We ran band alignment (HSE06, as a correction to r²SCAN+rVV10) on a BiTiNbO6(001) slab [P1] (remark: a learned potential puts a cut that couldn't be used 0.21 J/m² lower) and found that its lowest energy barrier for charge injection from rutile-phase TiO2 with the HSE06 hybrid functional is -1.59 eV, its hole barrier height from rutile TiO2 (HSE06) is -1.59 eV and its electron barrier height Φe from rutile-phase TiO2 at the lowest-energy face calculated with HSE06 is 1.90 eV.